Simulation summary

formula, space group, method, cell volume (12 atoms) [Å³]
Na3BiSb2Se6, P-1, r2SCAN meta-GGA, 324.4